Computed values

[HSE06] monoclinic ZrO₂, nearest-neighbor Ti_Zr–Ge_Zr pair (remark: the host may rearrange around Ge_Zr–Ti_Zr(+2)): net spin moment (charge +2) = 2 μB
[HSE06] 4H-SiC, nearest-neighbor N_C–Cl_C pair: net spin moment (charge +3) = 1 μB, net spin moment (charge +2) = 0 μB, net spin moment (charge +1) = 1 μB, net spin moment (charge 0) = 0 μB, net spin moment (charge -1) = 1 μB
[HSE06] HfSiO4 (space group I41/amd), Si on Hf's site next to a vacancy of Hf (remark: Si_Hf–v_Hf(-4) may not be converged): net spin moment (charge -4) = 0 μB
[HSE06] ZrHfO₄ (space group Pc), nearest-neighbor Hᵢ–Mg_Hf pair, compositionally ordered alloy (remark: the host may rearrange around Mg_Hf–H_i(+1)): net spin moment (charge +1) = 0 μB
[HSE06] monoclinic HfO₂, nearest-neighbor v_O–v_Hf pair (remark: v_Hf–v_O(-4) may not be converged): net spin moment (charge -4) = 0 μB
[HSE06] tungstenite (WS₂) (space group P6₃/mmc), nearest-neighbor Hᵢ–v_S pair: net spin moment (charge +1) = 0 μB, net spin moment (charge 0) = 1 μB
[HSE06] diamond cubic Si (space group Fd-3m), Bi on Si's site next to interstitial C: net spin moment (charge +1) = 0 μB
[HSE06] alpha-quartz SiO2 (space group P3221), P on Si's site next to Sn on Si's site: net spin moment (charge 0) = 1 μB